Computed values

MgW6O12 in R3 (temperature: 300, grain: 50) was studied in Boltzmann equation in PET-MAD, on a structure that the potential relaxed and DFT didn't, where its mean lattice thermal conductivity in grains of 50 nm at 300 K by the Boltzmann equation in a learned potential equals 3.05 W/(m K).